Simulation summary

monoclinic Ga1 Se5 Sr1 Ta1 (No. 15) by r2SCAN meta-GGA → mean distance between the selenium site and the 2 closest atoms 2.505 Å